With r2SCAN+rVV10 shifted to the HSE06 gap, we obtain for ZnAlSbTe in R3m a refractive index at long wavelengths of 2.93, an electronic permittivity of 8.58, a refractive index at 589 nm of 3.31, a birefringence at long wavelengths of 0.028, a birefringence at 589 nm of 0.064 and an onset of direct absorption at 1 per μm of 2.36 eV. Calculations on Tl2AuInBr6 in P1 with r2SCAN+rVV10 shifted to the HSE06 gap yield a refractive index at long wavelengths of 2.19, an electronic permittivity of 4.82, a refractive index at 589 nm of 2.31, a birefringence at long wavelengths of 0.112, a birefringence at 589 nm of 0.115 and a Abbe number of 13. With r2SCAN shifted to the HSE06 gap, we obtain for Rb2SiF6 in P63mc a refractive index at long wavelengths of 1.40, an electronic permittivity of 1.96, a refractive index at 589 nm of 1.41, a birefringence at long wavelengths of 0.004, a birefringence at 589 nm of 0.004 and a Abbe number of 130. Experimentally, Rb2SiF6 (Fm-3m) has a refractive index of 1.3534 (at 589 nm). With r2SCAN shifted to the HSE06 gap + SOC, we obtain for RbKTl2I4 in P2/m a refractive index at long wavelengths of 2.03, an electronic permittivity of 4.11, a refractive index at 589 nm of 2.13, a birefringence at long wavelengths of 0.014, a birefringence at 589 nm of 0.022 and a Abbe number of 13. Calculations on V2OF5 in P1 with r2SCAN+U shifted to the HSE06 gap yield a refractive index at long wavelengths of 1.81, an electronic permittivity of 3.27, a refractive index at 589 nm of 1.90, a birefringence at long wavelengths of 0.070, a birefringence at 589 nm of 0.080 and a Abbe number of 8.9. With r2SCAN+rVV10 shifted to the HSE06 gap, we obtain for Sr2SnTe3 in Immm a refractive index at long wavelengths of 3.09, an electronic permittivity of 9.53, a birefringence at long wavelengths of 0.616, a birefringence at 589 nm of 1.115 and an onset of direct absorption at 1 per μm of 1.67 eV. With r2SCAN+rVV10 shifted to the HSE06 gap, we obtain for FrCrP2S7 in C2 a refractive index at long wavelengths of 2.23, an electronic permittivity of 4.99, a refractive index at 589 nm of 2.34, a birefringence at long wavelengths of 0.180, a birefringence at 589 nm of 0.230 and a Abbe number of 14. Calculations on Am(BF4)3 in P6_3/m with r2SCAN shifted to the HSE06 gap yield a refractive index at long wavelengths of 1.38, an electronic permittivity of 1.92, a refractive index at 589 nm of 1.39, a birefringence at long wavelengths of 0.003, a birefringence at 589 nm of 0.003 and a Abbe number of 120. With r2SCAN+U shifted to the HSE06 gap, we obtain for RbUBr5 in C2/c a refractive index at long wavelengths of 1.75, an electronic permittivity of 3.08, a refractive index at 589 nm of 1.80, a birefringence at long wavelengths of 0.070, a birefringence at 589 nm of 0.082 and a Abbe number of 23. With r2SCAN+rVV10 shifted to the HSE06 gap, we obtain for MnSn2Se3 in Pnma a refractive index at long wavelengths of 3.46, an electronic permittivity of 12.0, a refractive index at 589 nm of 4.31, a birefringence at long wavelengths of 0.243, a birefringence at 589 nm of 0.865 and an onset of direct absorption at 1 per μm of 1.18 eV. With r2SCAN+rVV10 shifted to the HSE06 gap, we obtain for silver tetrachlorogallate in P-42c a refractive index at long wavelengths of 1.73, an electronic permittivity of 3.00, a refractive index at 589 nm of 1.76, a birefringence at long wavelengths of 0.012, a birefringence at 589 nm of 0.015 and a Abbe number of 39. Calculations on CmAt3 in R-3 with r2SCAN+rVV10 shifted to the HSE06 gap yield a refractive index at long wavelengths of 2.19, an electronic permittivity of 4.79, a refractive index at 589 nm of 2.29, a birefringence at long wavelengths of 0.027, a birefringence at 589 nm of 0.038 and a Abbe number of 16. Calculations on La2AuS4 in P2_1/c with r2SCAN shifted to the HSE06 gap yield a refractive index at long wavelengths of 2.73, an electronic permittivity of 7.43, a refractive index at 589 nm of 2.95, a birefringence at long wavelengths of 0.035, a birefringence at 589 nm of 0.036 and an onset of direct absorption at 1 per μm of 2.75 eV. Calculations on LaYMo2O8 in I-4 with r2SCAN+U shifted to the HSE06 gap yield a refractive index at long wavelengths of 2.21, an electronic permittivity of 4.87, a refractive index at 589 nm of 2.29, a birefringence at long wavelengths of 0.060, a birefringence at 589 nm of 0.126 and an onset of direct absorption at 1 per μm of 1.81 eV. Calculations on CsUV3O11 in P2_1/c with r2SCAN+rVV10 shifted to the HSE06 gap yield a refractive index at long wavelengths of 2.17, an electronic permittivity of 4.71, a refractive index at 589 nm of 2.28, a birefringence at long wavelengths of 0.007, a birefringence at 589 nm of 0.064 and a Abbe number of 13. With r2SCAN+rVV10 shifted to the HSE06 gap, we obtain for C6H16Cl4N2O4Pd in P-1 a refractive index at long wavelengths of 1.67, an electronic permittivity of 2.78, a refractive index at 589 nm of 1.70, a birefringence at long wavelengths of 0.181, a birefringence at 589 nm of 0.201 and a Abbe number of 33. Calculations on gehlenite (C2AS) with r2SCAN shifted to the HSE06 gap yield a refractive index at long wavelengths of 1.66, an electronic permittivity of 2.75, a refractive index at 589 nm of 1.67, a birefringence at long wavelengths of 0.007, a birefringence at 589 nm of 0.008 and a Abbe number of 61. In the lab, it shows a refractive index of 1.669 (gehlenite, at 589 nm) and a size of the birefringence of 0.011 (gehlenite, at 589 nm, approximate value). With r2SCAN+U shifted to the HSE06 gap, we obtain for SrFe2F6 in C2/m a refractive index at long wavelengths of 1.48, an electronic permittivity of 2.19, a refractive index at 589 nm of 1.49, a birefringence at long wavelengths of 0.013, a birefringence at 589 nm of 0.014 and a Abbe number of 70. Calculations on CsLiUF8 in I-4 with r2SCAN shifted to the HSE06 gap yield a refractive index at long wavelengths of 1.59, an electronic permittivity of 2.53, a refractive index at 589 nm of 1.63, a birefringence at long wavelengths of 0.038, a birefringence at 589 nm of 0.042 and a Abbe number of 23. With r2SCAN shifted to the HSE06 gap, we obtain for Fr2NaRuF6 in Fm-3m a refractive index at long wavelengths of 1.61, an electronic permittivity of 2.59, a refractive index at 589 nm of 1.62, an onset of direct absorption at 1 per μm of 6.46 eV, a calculated onset above band gap of 3.80 eV and an onset of direct absorption at 10 per μm of 6.97 eV. With r2SCAN+U shifted to the HSE06 gap, we obtain for gadolinium manganite in Pnma a refractive index at long wavelengths of 2.29, an electronic permittivity of 5.23, a refractive index at 589 nm of 2.45, a birefringence at long wavelengths of 0.120, a birefringence at 589 nm of 0.208 and an onset of direct absorption at 1 per μm of 2.62 eV. With r2SCAN+U+rVV10 shifted to the HSE06 gap, we obtain for HgNpVI6 in P312 a refractive index at long wavelengths of 2.28, an electronic permittivity of 5.22, a refractive index at 589 nm of 2.18, a birefringence at long wavelengths of 0.043, a birefringence at 589 nm of 0.014 and an onset of direct absorption at 1 per μm of 1.35 eV. With r2SCAN+U shifted to the HSE06 gap, we obtain for Na2CaFeCl6 in P1 a refractive index at long wavelengths of 1.69, an electronic permittivity of 2.85, a refractive index at 589 nm of 1.71, a birefringence at long wavelengths of 0.009, a birefringence at 589 nm of 0.011 and a Abbe number of 40. With r2SCAN shifted to the HSE06 gap, we obtain for KLiTiN2 in C2/m a refractive index at long wavelengths of 2.19, an electronic permittivity of 4.81, a refractive index at 589 nm of 2.31, a birefringence at long wavelengths of 0.209, a birefringence at 589 nm of 0.262 and a Abbe number of 13. Calculations on zinc telluride in R-3m with r2SCAN+rVV10 shifted to the HSE06 gap yield a refractive index at long wavelengths of 2.79, an electronic permittivity of 7.76, a refractive index at 589 nm of 3.07, a birefringence at long wavelengths of 0.093, a birefringence at 589 nm of 0.181 and an onset of direct absorption at 1 per μm of 2.61 eV. In the lab, ZnTe (F-43m) shows a refractive index of 2.76 (at 1240 nm, 298 K). In the lab, ZnTe (sphalerite, F-43m) shows an electronic permittivity of 7.28. With r2SCAN+U shifted to the HSE06 gap, we obtain for K2MgFeCl6 in C2/m a refractive index at long wavelengths of 1.71, an electronic permittivity of 2.94, a refractive index at 589 nm of 1.74, a birefringence at long wavelengths of 0.014, a birefringence at 589 nm of 0.017 and a Abbe number of 40. Calculations on C4H18B12 in C2/c with r2SCAN+rVV10 shifted to the HSE06 gap yield a refractive index at long wavelengths of 1.79, an electronic permittivity of 3.19, a refractive index at 589 nm of 1.81, a birefringence at long wavelengths of 0.032, a birefringence at 589 nm of 0.032 and a Abbe number of 39. With r2SCAN shifted to the HSE06 gap, we obtain for Na2SiP2 in Ibam a refractive index at long wavelengths of 2.50, an electronic permittivity of 6.26, a refractive index at 589 nm of 2.76, a birefringence at long wavelengths of 0.320, a birefringence at 589 nm of 0.364 and an onset of direct absorption at 1 per μm of 2.41 eV. Calculations on CeVBr6 in C2/m with r2SCAN+U+rVV10 shifted to the HSE06 gap yield a refractive index at long wavelengths of 2.35, an electronic permittivity of 5.51, a birefringence at long wavelengths of 0.715, a birefringence at 589 nm of 1.479, an onset of direct absorption at 1 per μm of 1.71 eV and a calculated onset above band gap of 0.09 eV. Calculations on Cs2AgCl5 in I4mm with r2SCAN+rVV10 shifted to the HSE06 gap yield a refractive index at long wavelengths of 2.46, an electronic permittivity of 6.07, a birefringence at long wavelengths of 0.742, a birefringence at 589 nm of 0.049 and an onset of direct absorption at 1 per μm of 1.27 eV. Calculations on CaNi(SeO4)2 in R-3 with r2SCAN+U shifted to the HSE06 gap yield a refractive index at long wavelengths of 1.84, an electronic permittivity of 3.40, a refractive index at 589 nm of 1.87, a birefringence at long wavelengths of 0.054, a birefringence at 589 nm of 0.058 and a Abbe number of 45. Calculations on Bi3GaO6 in Cmc2_1 with r2SCAN shifted to the HSE06 gap yield a refractive index at long wavelengths of 2.31, an electronic permittivity of 5.36, a refractive index at 589 nm of 2.42, a birefringence at long wavelengths of 0.045, a birefringence at 589 nm of 0.048 and a Abbe number of 17.